r2SCAN meta-GGA predicts that PdAgAuSn₂ (P4/nmm, No. 129) has a plasma frequency of 5.46 eV, a root-mean-square Fermi velocity of 8.09 ×10⁵ m/s, a ρ·λ of 14.2 ×10⁻¹⁶ Ω m², a plasma frequency along the direction where it is lowest of 5.44 eV, a largest principal value of ω_p of 5.50 eV and a ρλ along the most favorable axis of 13.8 ×10⁻¹⁶ Ω m².
r2SCAN+rVV10 shifted to the HSE06 gap gives CsCoScTe₃ (Cmcm, No. 63) a refractive index extrapolated to infinite wavelength of 2.75, a high-frequency dielectric constant ε_∞ of 7.54, an index of refraction at 589 nm of 3.28, a Δn (long-wavelength limit) of 0.487, an optical birefringence at 589 nm of 1.434 and a direct absorption edge (α = 1 μm⁻¹) of 1.68 eV.
HSE06 hybrid DFT predicts that AmVSiO₅ (P1̄, No. 2) has a theoretical electronic band gap of 2.1 eV.
r2SCAN meta-GGA gives MgPt₆Ge (P4/mmm, No. 123) a theoretical fundamental gap including spin–orbit effects of 0.00 eV.
MACE-MPA-0 (machine-learned potential) gives IrPtAg2Al4 (P4mm) (-1.5% uniaxial strain along [100]) a V/N of 15 Å³/atom.
r2SCAN meta-GGA gives MgNiRhGe (F4̄3m, No. 216) a reflectivity (450 nm) of 40 %, a reflectivity (550 nm) of 44 %, a reflectivity (633 nm) of 45 % and a reflectivity (650 nm) of 45 %.
r2SCAN+rVV10 with HSE06 band edges gives InSe(0001) (R3m) on GdVO₄(100) (I4₁/amd) (remark: 4f levels left out) a barrier height for holes going from InSe to GdVO₄ of 2.75 eV and a barrier height for electrons going from GdVO₄ to InSe of -0.59 eV.
r2SCAN+U gives RbAg2FeV2O8 (P-3) a distance to the convex hull of 0.0 meV/atom and a density of 5.07 g/cc.
r2SCAN+rVV10 gives Sr₂AgSb (Amm2, No. 38) a heat of formation of -0.8 eV atom⁻¹.
r2SCAN meta-GGA gives the LaF₃(112̄0) surface (P6₃cm, No. 185) (top layer a half layer of F, then F, from the bulk band edges) an E_vac − E_CBM of 1.9 eV.
r2SCAN meta-GGA gives Fr2CaH4 (I4/mmm) a square root of the c-axis mean-square displacement (MSD) of Fr at 298 K of 0.155 Å, a r.m.s. amplitude of thermal vibration of Fr transverse to the c-axis at T = 298 K of 0.156 Å, a square root of the c-axis mean-square displacement (MSD) of Ca at 298 K of 0.133 Å, a r.m.s. amplitude of thermal vibration of Ca transverse to the c-axis at T = 298 K of 0.120 Å, a square root of the c-axis mean-square displacement (MSD) of H at 298 K of 0.202 Å and a r.m.s. amplitude of thermal vibration of H transverse to the c-axis at T = 298 K of 0.203 Å.
r2SCAN+rVV10 gives C₁₀H₁₁NO₄ (P1̄, No. 2) a B/G of 2.20, a longitudinal sound velocity v_L of 4.15 km/s, a transverse sound velocity of 2.21 km/s, a v_m of 2.47 km/s, a Debye temperature T_D of 356 K and a theoretical minimum κ_L of 1.1 W/mK.
r2SCAN with HSE06 band edges gives Ni3Ge on InAlAs2(110) (remark: this method failed its lab check) an n-type Schottky barrier height of 0.49 eV and a p-type Schottky barrier height of 0.87 eV.
r2SCAN meta-GGA gives Ba₂RhPd (R3m, No. 160) a mean density of states in a window of roughly ±0.2 eV centred on E_F of 0.537 states/eV per atom and an average band velocity magnitude at E_F of 3.110 10⁵ m/s.
r2SCAN+rVV10 predicts that AgSbTeSe (P3m1) has a density of 6.32 g/cc, an energy above the convex hull of competing phases of 53 meV/atom and a cohesive energy of 2.92 eV atom⁻¹.
r2SCAN meta-GGA gives Y₂Ni₂Zn (C2/c, No. 15) (remark: metallic, and in good metals electrons carry most of the heat) a B/G of 3.03, a longitudinal sound velocity v_L of 4.46 km/s, a transverse sound velocity of 2.13 km/s, a v_m of 2.40 km/s, a Debye temperature T_D of 271 K and a theoretical minimum κ_L of 0.70 W/mK.
r2SCAN+U predicts that SrCaCo(PO₄)₂ (P1̄, No. 2) has a m_e* (DOS) of 23 m0, an electron effective density of states (Nc) at 300 K of 2.8e+21 per cm³, a gap to the next-higher conduction band in the same spin channel of 0.07 eV, a hole density-of-states effective mass of 16 m0, a N_v at 300 K of 1.7e+21 per cm³ and an E(VB) − E(VB−1) in the spin channel of the valence-band maximum of 0.08 eV.
r2SCAN+rVV10 predicts that C₁₆H₁₃Br₂ClN₂O₃ (P2₁, No. 4) has a heat of formation of -0.2 eV atom⁻¹.
r2SCAN meta-GGA predicts that Mg3Ag4Zn2In2 (P-3m1) has an unscreened Drude plasma energy of 6.36 eV, a minimum Drude plasma frequency over polarization directions of 5.89 eV, a lowest plasmon energy ħω_pl of 10.49 eV, a plasmonic FOM (−Re ε/Im ε) at 633 nm of 0.48, a percentage of solar radiation absorbed by an opaque slab of 27 % and a T_lum (film thickness 10 nm) of 15 %.
r2SCAN with HSE06 band edges predicts that the Tb_K defect in K₆Si₂O₇ (P2₁/c, No. 14) (4e site, x = 0.29, y = 0.53, z = 0.05, in the growth limit that most favours the defect) (remark: further charges may be stable) has a formation energy (charge +2, Fermi level at VBM) of -5.35 eV.
PET-OMat-S (machine-learned potential) predicts that Al₂B₅N₆P (R3m, No. 160) (under biaxial strain of +3% in the (0001) plane, other dimensions fixed) has a softest optical mode frequency at q = 0 (negative if unstable) of 114.2 1/cm.
r2SCAN+rVV10 shifted to the HSE06 gap gives SrCaMgAsP (Cmc2₁, No. 36) a theoretical offset of the absorption onset above the band gap of 0.39 eV, a direct absorption edge (α = 10 μm⁻¹) of 2.84 eV, a direct absorption coefficient at 589 nm of 0.68 per μm and an ideal solar cell efficiency for a 0.5 μm thick absorber with direct absorption only of 16.2 %.
r2SCAN meta-GGA predicts that GaAl₃N₄ (P4̄3m, No. 215) (biaxial ε_∥ = -0.75%, (001) plane) has a softest optical mode frequency at q = 0 (negative if unstable) of 244.6 1/cm, a lattice thermal conductivity at 300 K, averaged over x, y and z of 133.9 W/mK, a 300 K lattice thermal conductivity (LTC) transverse to the c axis of 132.0 W/mK, a κ_L along the c axis at 300 K of 137.7 W/mK and a mean κ_lat of the monoisotopic crystal at T = 300 K of 141.0 W/mK.
HSE06 hybrid DFT predicts that Cu₉Sc₅Se₁₂ (P2, No. 3) has a theoretical minimum direct band gap of 1.55 eV.